Simulation summary

compound & symmetry & theory & remark & result \\
\hline
NaAcS$_2$ & I4$_1$/amd, #141 & HSEsol & - & unit cell volume 433.1 Å³; number of formula units Z 4; volume per atom 27.07 Å³ \\
Na$_2$AgSb & Cmcm, #63 & DFT (r2SCAN) & - & cell volume (Z = 4) 419.4 Å³ \\
Mn5Si3-type Y$_5$Si$_3$ & - & r²SCAN+D3 & - & cell volume V 390.1 Å³; number of formula units Z 2 \\
Ca$_2$WMoO$_8$ & I$\bar{4}$, #82 & DFT (r2SCAN) & - & cell volume V 311.3 Å³; number of formula units Z 2 \\
zincblende gallium(III) phosphide & - & DFT (r2SCAN) & - & unit-cell volume (8 atoms) 164.5 Å³ \\
BaSr$_3$Rh$_4$Co$_4$Sn$_8$ & I4mm, #107 & DFT (r2SCAN) & - & cell volume V 856.5 Å³; number of atoms in the cell 40; volume per atom 21.41 Å³ \\
AgCu$_2$NbSe$_4$ & P$\bar{4}$2m, #111 & hybrid DFT (HSE06) & - & unit cell volume (Z = 1) 206.4 Å³; volume per atom 25.80 Å³ \\
MoAl5 & P6322 & DFT (LDA) & - & cell volume (12 atoms) 178.0 Å³ \\
LaPtGa$_2$ & Cmmm, #65 & DFT (r2SCAN) & - & unit cell volume 340.7 Å³; number of atoms in the cell 16 \\
In2Ga2SbP3 & Cmm2 & DFT (LDA) & - & conventional cell volume 385.5 Å³; number of formula units Z 2; volume per atom 24.09 Å³ \\
CoNi$_2$ & C2/c, #15 & MACE-MPA-0 (machine-learned potential) & - & unit cell volume 131.5 Å³; number of formula units Z 4 \\
Ni$_2$Zn$_3$Ga & P$\bar{3}$m1, #164 & DFT (r2SCAN) & - & unit cell volume 74.40 Å³; number of atoms in the cell 6 \\
ZrNbTiN$_3$ & P6$_3$22, #182 & hybrid DFT (HSE06) & - & cell volume V (Z = 2) 131.0 Å³ \\
Cu$_3$GaV$_4$O$_{14}$ & P1, #1 & r²SCAN+U & - & cell volume V (Z = 1) 286.9 Å³; volume per atom 13.04 Å³ \\
BaAuAgSnGe & C2, #5 & HSEsol & - & volume of the unit cell (Z = 2) 238.7 Å³; volume per atom 23.87 Å³ \\
Magnéli phase W$_{10}$O$_{29}$ & - & optB86b-vdW & - & unit-cell volume (78 atoms) 1089 Å³ \\
Sr4Mn3O10 & Cmce & r²SCAN+U & - & unit cell volume (68 atoms) 856.1 Å³ \\
BaAgBr$_6$ & R$\bar{3}$m, #166 & PET-MAD-S 1.6 (machine-learned potential) & - & cell volume V (hexagonal axes) 759.3 Å³; number of atoms in the cell 24; volume per atom 31.64 Å³ \\
C$_6$Br$_3$F$_3$ & C2/c, #15 & rev-vdW-DF2 & - & volume of the unit cell 820.6 Å³; number of formula units Z 4; volume per atom 17.10 Å³ \\
La$_2$MnFeSi$_2$ & P$\bar{4}$m2, #115 & DFT (PBEsol) & - & unit cell volume 116.6 Å³; number of atoms in the cell 6; volume per atom 19.44 Å³ \\
DyVO4 & I41/a & PET-OMat-S (machine-learned potential) & - & unit-cell volume (24 atoms) 292.1 Å³ \\
Li$_2$Ni$_2$TeO$_6$ & C2/m, #12 & r²SCAN+U & - & cell volume (Z = 2) 225.5 Å³; volume per atom 10.25 Å³ \\
Pb6SSe2Te3 & P3m1 & PET-OMat-S (machine-learned potential) & doubtful: it relaxed to a cell whose proportions differ from the given one's by over 8% & unit cell volume (Z = 1) 506.0 Å³ \\
TiRuSi & Pnma, #62 & DFT (PBEsol) & - & unit cell volume 170.0 Å³; number of atoms in the cell 12; volume per atom 14.17 Å³ \\
CaNiIn$_2$O$_5$ & P2/m, #10 & r²SCAN+U & - & cell volume V (Z = 2) 215.8 Å³ \\
NaMoSe$_2$ & P$\bar{1}$, #2 & DFT (r2SCAN) & - & cell volume (16 atoms) 321.0 Å³; volume per atom 20.06 Å³ \\
Rh2O3(II)-type indium sesquioxide & - & PET-OMAD-S (machine-learned potential) & - & volume of the unit cell (Z = 4) 247.5 Å³; volume per atom 12.37 Å³ \\
Au2SiSe3 & Cc & DFT (PBEsol) & - & unit-cell volume (24 atoms) 552.2 Å³; volume per atom 23.01 Å³ \\
V$_3$Si$_2$O$_5$(OH)$_4$ & P31m, #157 & r²SCAN+U & - & unit cell volume 185.2 Å³; number of atoms in the cell 18 \\
Pd$_5$SnGe & P4/mmm, #123 & DFT (r2SCAN) & - & unit cell volume (7 atoms) 112.7 Å³ \\
GdPd3B & Pm-3m & MACE-MPA-0 (machine-learned potential) & - & cell volume 81.23 Å³; number of formula units Z 1 \\
Nb$_4$InB$_2$P & P$\bar{6}$m2, #187 & DFT (r2SCAN) & - & cell volume V 123.2 Å³; number of formula units Z 1 \\